Simulation summary

formula & space group & theory & conventional cell volume (Z = 1) [Å³] \\
\hline
Cu₃MgO₆H₆Cl₂ & P3̄m1, no. 164 & r2SCAN+U+rVV10 & 190.1 \\